Calculated properties

InSn$_{2}$Bi (space group R3m) | r2SCAN+rVV10 | unit-cell volume (hexagonal axes, 12 atoms): 364.3 Å³
MgCdZn2Se4 (space group I-42m) | r2SCAN | unit-cell volume: 401.0 Å³ | number of atoms in the cell: 16